Calculated properties

Formula & Space group & Method & Result \\
\hline
filled skutterudite Ru4LaSb12 & - & LDA & elastic tensor component C33 221 GPa; elastic tensor component C44 43.8 GPa; elastic tensor component C66 43.8 GPa \\
Zr2Te4O11Cl2 & P-1 & r2SCAN+rVV10 & ΔE_hull 0.0 meV/atom; E_coh 4.91 eV atom⁻¹; crystallographic density Dx 4.89 g/cm^3; formation energy with SOC -1.951 eV atom⁻¹ \\
hexagonal Na3Bi & P63/mmc & r2SCAN+rVV10 & minimum Na–Bi interatomic distance 3.12 Å \\
film of C2/m Zn2V2O7(021) on P-4m2 InGaSb2(100) [zincblende (110)] & - & r2SCAN+rVV10 with HSE06 band edges & valence band offset ΔEv (positive if lower in InGaSb2) -3.41 eV; conduction band offset ΔEc (positive if lower in InGaSb2) -0.0685 eV \\
MnGdGe2O7 & Cmme & r2SCAN & maximum atom-resolved spin moment 6.941 μB \\
FrRbTl2Cl8 & I-4 & r2SCAN+rVV10 & electron effective mass 0.86 m₀ \\
Sb(N3)3 & P-1 & r2SCAN+rVV10 & electron effective mass 1.50 m₀ \\
CaZr4Rh5 & P4/mmm & r2SCAN & 3d-projected local density of states at the Fermi level per eV per calcium atom 0.27; 4d-projected local density of states at the Fermi level per eV per zirconium atom 0.68; 4d-projected local density of states at the Fermi level per eV per rhodium atom 0.51 \\